Calculations on cubic Li-Zn-Ga compound LiZn$_{2}$Ga [Fm$\bar{3}$m] with r2SCAN meta-GGA yield a unit cell volume of 231.7 Å³, a number of atoms in the cell of 16 and a volume per atom of 14.48 Å³.
With r2SCAN+rVV10, we obtain for 1T-zirconium diselenide [P$\bar{3}$m1] a unit cell volume (Z = 1) of 76.86 Å³ and a volume per atom of 25.62 Å³.
With r2SCAN meta-GGA, we obtain for orthorhombic AlGa$_{3}$N$_{2}$PSb [Imm2] a unit cell volume (Z = 4) of 542.3 Å³.
Calculations on triclinic Sr$_{7}$Mn$_{4}$SnSb$_{4}$O$_{24}$ [P1] with HSE06 hybrid DFT yield a unit cell volume (Z = 1) of 499.2 Å³ and a volume per atom of 12.48 Å³.
Calculations on LaPd3Si2 [C2/m] with r2SCAN meta-GGA yield a unit cell volume (36 atoms) of 636.5 Å³.
With r2SCAN meta-GGA, we obtain for rhombohedral La-Ir-Pt-Au compound La$_{8}$Ir$_{3}$PtAu$_{4}$ [R$\bar{3}$m] a unit cell volume (hexagonal axes, 48 atoms) of 1350 Å³ and a volume per atom of 28.13 Å³.
With LAK, we obtain for cubic barium zirconium tin oxide Ba$_{2}$ZrSnO$_{6}$ [Fm$\bar{3}$m] a unit cell volume of 591.7 Å³ and a number of formula units Z of 4.
Calculations on CsGaSb2 [Pna21] with r2SCAN+rVV10 yield a unit cell volume (Z = 4) of 599.2 Å³.
Calculations on tetragonal Fe-Ni compound Fe$_{3}$Ni$_{2}$ [P4/mmm] with MEAM (force field) yield a unit cell volume of 115.7 Å³ and a number of formula units Z of 2.
Calculations on orthorhombic zinc beryllium sulfide ZnBeS$_{2}$ [Pmn2$_{1}$] with r2SCAN meta-GGA yield a unit cell volume of 134.8 Å³ and a number of atoms in the cell of 8.
Calculations on tetragonal Y-V-Ga compound YV$_{2}$Ga$_{2}$ [I4/mmm] with r2SCAN meta-GGA yield a unit cell volume (10 atoms) of 175.0 Å³.
With DFT (PBEsol), we obtain for rhombohedral hexalithium uranate [R$\bar{3}$m] a unit cell volume (hexagonal axes, Z = 3) of 444.5 Å³.